BaTeO3 in Pnma
functional: r2SCAN meta-GGA
minimum optical vibrational frequency: -51 cm-1

Mn2NaAsS in #10
functional: r2SCAN meta-GGA
computed min. direct gap: 0.88 eV

NaLiMnSe2 in P3m1
functional: r2SCAN meta-GGA
electron effective mass: 1.91 mₑ

Ru2Ga2Al in I4/mmm
functional: r2SCAN meta-GGA
magnetization M: 0.0 μB/atom

Ge5Te4I2 in #8
functional: vdW-DF-cx
exfoliation energy: 16.1 meV/Å²

HoPd2Ge2 in P4/nmm
functional: r2SCAN meta-GGA
formation energy: -0.8 eV atom⁻¹

MnP-type PdGe in Pnma, Si substituting for Ge, 1 in 16
functional: MACE-MPA-0 (machine-learned potential)
substitution energy E_sub: -0.1 eV

Mg3Tm in #194
functional: GGA-PBE
crystal density: 4.08 g/cm^3
signed distance to the hull of all other phases (positive above): 2 meV/atom
density of states at the Fermi level: 0.83 per eV per atom

Fe3La4O12 in #5
functional: r2SCAN+U
computed VBM–CBM gap: 0.6 eV

Sc2MoC2N in P63/mmc
functional: r2SCAN meta-GGA
crystal density: 5.55 g/cm^3
signed distance to the hull of all other phases (positive above): 14 meV/atom
cohesive energy of the solid: 6.64 eV atom⁻¹
density of states at the Fermi level: 0.58 per eV per atom

KLiCd2Bi2 in P-3m1
functional: r2SCAN meta-GGA
average volume per atom: 30 Å3/atom

Th2O2NF in #160
functional: HSE06 hybrid DFT
computed VBM–CBM gap: 4.5 eV